At the HSE level, Te(Bi) in antiperovskite Mg3BiN shows a transition level ε(0/1+) measured from the VBM of 1.26 eV and a donor ionization energy (0/1+) of 0.00 eV.
At the HSE level, Te(Si) in a-Si2N2O (⟨…⟩ over sites) (remark: this method failed its lab check in oxides; a learned potential made the glass; the carrier often lies away from the defect) shows a transition level ε(0/1+) measured from the VBM of 0.40 eV and a donor ionization energy (0/1+) of 4.28 eV.
According to r2SCAN with HSE06 band edges, Cd(Cu) in CuCdGaS3 (Cm, No. 8) has a transition level ε(0/1+) measured from the VBM of 1.39 eV and a donor ionization energy (0/1+) of 0.02 eV.
At the HSE level, Si on P's site in K3AlP2 (P-1) (site 2i at 0.5 0.83 0.32) (remark: further charges may be stable) shows an acceptor ionization energy (1-/0) of 0.76 eV and a transition level ε(1-/0) measured down from the CBM of 0.65 eV.